formula & symmetry & system & theory & remark & refractive index at 589 nm, if that lies below the direct gap & birefringence at 589 nm, if that lies below the direct gap \\
\hline
rhombohedral RbLiLu$_{2}$S$_{4}$ (rubidium lithium lutetium sulfide) & R$\bar{3}$m & gap: HSE06, wavelength: 589, thickness: 500 & r2SCAN+rVV10 with independent particles and HSE06's gap, at 589 nm & - & 2.35 & 0.102 \\
rhombohedral Ra$_{3}$Dy$_{4}$O$_{9}$ (radium dysprosium oxide) & R32 & gap: HSE06, wavelength: 589, thickness: 500 & PBE with independent particles and HSE06's gap, at 589 nm & 4f levels left out & 2.05 & 0.057 \\
orthorhombic Na$_{3}$VOS$_{3}$ & Cmc2$_{1}$ & gap: HSE06, wavelength: 589, thickness: 500 & r2SCAN+rVV10 with independent particles and HSE06's gap, at 589 nm & - & 2.33 & 0.414 \\
rocksalt CsF & - & gap: HSE06, wavelength: 589, thickness: 500 & r2SCAN with independent particles and HSE06's gap, at 589 nm & - & 1.53 & 0.000 \\
orthorhombic Na$_{2}$SnI$_{4}$ (sodium tin iodide) & Fmmm & gap: HSE06, wavelength: 589, thickness: 500 & r2SCAN with independent particles and HSE06's gap, at 589 nm & - & 2.49 & 0.294 \\